r2SCAN + spin-orbit coupling predicts that In₂HfS₃ (space group P2₁/m) (remark: The undoped crystal's own electrons and holes change the coefficient by 10 μV/K or more up to 10¹⁹ per cm³ at 300 K, up to 10²⁰ at 600 K and up to 10²⁰ at 900 K, and the second set's often at heavier doping and lower temperature too. Those values, of which some even have their sign reversed, hang on the gap, and on giving electrons and holes the same relaxation time. r2SCAN usually makes a gap too narrow. HSE06 gives these bands a gap of 0.11 eV) has an intrinsic thermopower along the third most conductive direction at 300 K of -80 uV/K, an intrinsic thermopower along the third most conductive direction at 600 K of -73 uV/K and an intrinsic thermopower along the third most conductive direction at 900 K of -82 uV/K.
r2SCAN + spin-orbit coupling gives SrCaMgP₂ (space group Cmc2₁) an intrinsic thermopower at 900 K of -306 uV/K.
HSE06 + spin-orbit coupling gives BaCuSi₂P₃ (space group P2₁/m) an intrinsic thermopower at 600 K of -205 uV/K and an intrinsic thermopower at 900 K of -147 uV/K.
r2SCAN + spin-orbit coupling predicts that β-BaZn₂As₂ (remark: The undoped crystal's own electrons and holes change the coefficient by 10 μV/K or more up to 10¹⁹ per cm³ at 300 K, up to 10²⁰ at 600 K and up to 10²⁰ at 900 K, and the second set's often at heavier doping and lower temperature too. Those values, of which some even have their sign reversed, hang on the overlap, and on giving electrons and holes the same relaxation time. r2SCAN can close a real gap. HSE06 gives these bands a gap of 0.27 eV) has an intrinsic Seebeck coefficient along the a axis at 300 K of -124 uV/K, an intrinsic Seebeck coefficient along the a axis at 600 K of -121 uV/K, an intrinsic Seebeck coefficient along the a axis at 900 K of -103 uV/K, an intrinsic Seebeck coefficient along the c axis at 300 K of 172 uV/K, an intrinsic Seebeck coefficient along the c axis at 600 K of 162 uV/K and an intrinsic Seebeck coefficient along the c axis at 900 K of 146 uV/K.
r2SCAN + spin-orbit coupling gives Hf₂Pt₂GaSb (space group I4̄2d) (remark: The undoped crystal's own electrons and holes change the coefficient by 10 μV/K or more up to 10¹⁸ per cm³ at 900 K, and the second set's often at heavier doping and lower temperature too. Those values hang on the gap, and on giving electrons and holes the same relaxation time. HSE06 gives these bands a gap of 1.20 eV) an intrinsic Seebeck coefficient along the a axis at 600 K of 16 uV/K, an intrinsic Seebeck coefficient along the a axis at 900 K of -32 uV/K, an intrinsic Seebeck coefficient along the c axis at 600 K of 73 uV/K and an intrinsic Seebeck coefficient along the c axis at 900 K of 40 uV/K.
r2SCAN + spin-orbit coupling predicts that Sr₂Sn (space group Pnma) (remark: The undoped crystal's own electrons and holes change the coefficient by 10 μV/K or more up to 10¹⁸ per cm³ at 600 K and up to 10¹⁹ at 900 K, and the second set's often at heavier doping and lower temperature too. Those values, of which some even have their sign reversed, hang on the gap, and on giving electrons and holes the same relaxation time. r2SCAN usually makes a gap too narrow. HSE06 gives these bands a gap of 0.57 eV) has an intrinsic Seebeck coefficient along the c axis at 300 K of -530 uV/K, an intrinsic Seebeck coefficient along the c axis at 600 K of -412 uV/K and an intrinsic Seebeck coefficient along the c axis at 900 K of -373 uV/K.
HSE06 + spin-orbit coupling gives Mg₂Ge₂As₃P (space group C2) an intrinsic thermopower at 900 K of -242 uV/K.
HSE06 + spin-orbit coupling predicts that InSnSbSe (space group R3m) has an intrinsic Seebeck coefficient along the a axis at 300 K of 31 uV/K, an intrinsic Seebeck coefficient along the a axis at 600 K of 29 uV/K, an intrinsic Seebeck coefficient along the a axis at 900 K of 24 uV/K, an intrinsic Seebeck coefficient along the c axis at 300 K of -16 uV/K, an intrinsic Seebeck coefficient along the c axis at 600 K of -31 uV/K and an intrinsic Seebeck coefficient along the c axis at 900 K of -38 uV/K.